Simulation summary

With r2SCAN, we obtain for La₂YRhO₆ (P4/mcc) a formation energy from the elements of -2.9 eV per atom.